Simulation summary

r²SCAN-L gives Zr4Pt2NiPd (Pm) (+0.8% biaxial strain in the (001) plane) a DOS near E_F (about ±0.2 eV) of 0.778 states/eV per atom.

DFT-r2SCAN predicts that Sc6GeAs5 (C2/m) has a V_zz(Ge) of 1.16 ×10²¹ V/m², an EFG asymmetry (Ge) of 0.17, a Ge quadrupolar coupling constant C_Q (absolute value) of 5.50 MHz and a frequency of the uppermost Ge NQR line of 0.915 MHz.

r²SCAN+rVV10 with HSE06 band edges gives P-43n Ag3PO4(110) on P63/m Ba4Ta2O9(10-10) a hole barrier from the film into the substrate of 0.00677 eV and an electron barrier from the substrate into the film of -3.82 eV.

DFT-r2SCAN gives Ga3AlP4 (I-42m) an occupation n_4s per Ga atom of 1.0, an occupied Ga 4s band center relative to the valence band maximum of -7.09 eV, an occupation n_4p per Ga atom of 1.9, an occupation n_3p per Al atom of 1.7, an occupation n_3p per P atom of 3.8 and an occupied P 3p band center relative to the valence band maximum of -2.89 eV.